Simulation summary

| Crystal | Symmetry | Functional | Result |
|---|---|---|---|
| TlLaMgTe3 | Cmcm | r²SCAN+rVV10 | E above hull 48 meV per atom; cohesive energy of the solid 3.83 eV atom⁻¹; mass density 5.89 g cm⁻³; E_form (SOC) -1.145 eV atom⁻¹ |
| monoclinic TiYSi2O7 | C2 | r²SCAN+U | E above hull 0.0 meV per atom; mass density 3.88 g cm⁻³ |
| triclinic CrZnP2O7 | P-1 | r²SCAN+U | E above hull 40 meV per atom; mass density 3.77 g cm⁻³ |
| monoclinic Ag3Co(NH3)2(CN)6 | C2/c | r²SCAN+rVV10 | E above hull 259 meV per atom; cohesive energy of the solid 4.60 eV atom⁻¹; mass density 2.86 g cm⁻³ |
| C6H6CuN2O4 | C2/c | r²SCAN+rVV10 | E above hull 255 meV per atom; cohesive energy of the solid 4.90 eV atom⁻¹; mass density 2.15 g cm⁻³ |
| orthorhombic NpTlF5 | Immm | r2SCAN | E above hull 102 meV per atom; cohesive energy of the solid 4.90 eV atom⁻¹; mass density 5.24 g cm⁻³; E_form (SOC) -3.325 eV atom⁻¹ |
| Li2BaGeTe4 | I-42m | r²SCAN+rVV10 | E above hull 0.0 meV per atom; cohesive energy of the solid 3.46 eV atom⁻¹; mass density 4.81 g cm⁻³; E_form (SOC) -1.015 eV atom⁻¹ |
| monoclinic AmRbPS4 | P21/m | r²SCAN+rVV10 | E above hull 29 meV per atom; cohesive energy of the solid 4.04 eV atom⁻¹; mass density 4.55 g cm⁻³; E_form (SOC) -1.262 eV atom⁻¹ |
| monoclinic C12H14Cl2N2O2 | C2/c | r²SCAN+rVV10 | E above hull 236 meV per atom; cohesive energy of the solid 4.72 eV atom⁻¹; mass density 1.53 g cm⁻³ |
| monoclinic C4H6N6O | Cc | r²SCAN+rVV10 | E above hull 215 meV per atom; cohesive energy of the solid 4.63 eV atom⁻¹; mass density 1.66 g cm⁻³ |
| monoclinic TaCuO3 | C2/m | r2SCAN | E above hull 42 meV per atom; cohesive energy of the solid 6.35 eV atom⁻¹; mass density 7.07 g cm⁻³; E_form (SOC) -2.272 eV atom⁻¹ |
| K3Al2P3 | P21/m | r²SCAN+rVV10 | E above hull 0.0 meV per atom; cohesive energy of the solid 3.35 eV atom⁻¹; mass density 2.18 g cm⁻³ |
| Li4TaN3 | Ibca | r2SCAN | E above hull 0.0 meV per atom; cohesive energy of the solid 4.63 eV atom⁻¹; mass density 5.00 g cm⁻³; E_form (SOC) -1.052 eV atom⁻¹ |
| tetragonal CdRbBrCl2 | P4/mmm | r²SCAN+rVV10 | E above hull 36 meV per atom; cohesive energy of the solid 2.92 eV atom⁻¹; mass density 3.95 g cm⁻³ |
| triclinic MgV2O10P2 | P1 | r²SCAN+U | E above hull 33 meV per atom; mass density 3.40 g cm⁻³ |
| triclinic TaCuPS5 | P-1 | r²SCAN+rVV10 | E above hull 13 meV per atom; cohesive energy of the solid 4.57 eV atom⁻¹; mass density 4.29 g cm⁻³; E_form (SOC) -0.642 eV atom⁻¹ |
| monoclinic Th2TlK3S6 | C2/m | r²SCAN+rVV10 | E above hull 45 meV per atom; cohesive energy of the solid 4.82 eV atom⁻¹; mass density 4.71 g cm⁻³; E_form (SOC) -1.780 eV atom⁻¹ |
| monoclinic CaZn2O10P2 | C2/c | r2SCAN | E above hull 36 meV per atom; cohesive energy of the solid 4.80 eV atom⁻¹; mass density 3.20 g cm⁻³ |
| orthorhombic Gd3NSe3 | Pnma | r2SCAN | E above hull 0.0 meV per atom; cohesive energy of the solid 5.58 eV atom⁻¹; mass density 7.17 g cm⁻³ |
| orthorhombic Pb2BaSe3 | Immm | r²SCAN+rVV10 | E above hull 17 meV per atom; cohesive energy of the solid 3.98 eV atom⁻¹; mass density 6.97 g cm⁻³; E_form (SOC) -1.153 eV atom⁻¹ |
| monoclinic Ge3VCl9 | Cc | r²SCAN+U+rVV10 | E above hull 71 meV per atom; mass density 2.84 g cm⁻³ |
| triclinic C9H13NO5 | P-1 | r²SCAN+rVV10 | E above hull 268 meV per atom; cohesive energy of the solid 4.60 eV atom⁻¹; mass density 1.48 g cm⁻³ |
| orthorhombic BiSrK | Pnma | r²SCAN+rVV10 | E above hull 0.0 meV per atom; cohesive energy of the solid 2.69 eV atom⁻¹; mass density 4.53 g cm⁻³; E_form (SOC) -0.866 eV atom⁻¹ |
| orthorhombic HfInCuS3 | Cmcm | r2SCAN | E above hull 41 meV per atom; cohesive energy of the solid 4.68 eV atom⁻¹; mass density 5.98 g cm⁻³; E_form (SOC) -1.092 eV atom⁻¹ |
| InIrSe3 | C2 | r²SCAN+rVV10 | E above hull 63 meV per atom; cohesive energy of the solid 4.13 eV atom⁻¹; mass density 7.64 g cm⁻³; E_form (SOC) -0.460 eV atom⁻¹ |
| cubic Al4La17Ge9N33 | F-43m | r2SCAN | E above hull 0.0 meV per atom; cohesive energy of the solid 5.53 eV atom⁻¹; mass density 6.20 g cm⁻³ |
| monoclinic LaH2I3 | C2/m | r²SCAN+rVV10 | E above hull 93 meV per atom; cohesive energy of the solid 3.30 eV atom⁻¹; mass density 3.94 g cm⁻³; E_form (SOC) -1.080 eV atom⁻¹ |
| cubic SnMg6O8 | Fm-3m | r2SCAN | E above hull 64 meV per atom; cohesive energy of the solid 5.11 eV atom⁻¹; mass density 4.19 g cm⁻³; E_form (SOC) -2.692 eV atom⁻¹ |
| triclinic Ir2PdSr4O9 | P1 | r2SCAN | E above hull 9 meV per atom; cohesive energy of the solid 5.20 eV atom⁻¹; mass density 7.37 g cm⁻³; E_form (SOC) -2.023 eV atom⁻¹ |
| monoclinic Na3VAsO7C | P21/m | r²SCAN+U | E above hull 57 meV per atom; mass density 3.29 g cm⁻³ |
| CsLa3CCl6 | C2/m | r²SCAN+rVV10 | E above hull 0.0 meV per atom; cohesive energy of the solid 4.99 eV atom⁻¹; mass density 3.96 g cm⁻³ |
| triclinic AgTl2LiF8 | P-1 | r2SCAN | E above hull 46 meV per atom; cohesive energy of the solid 3.35 eV atom⁻¹; mass density 6.80 g cm⁻³; E_form (SOC) -2.018 eV atom⁻¹ |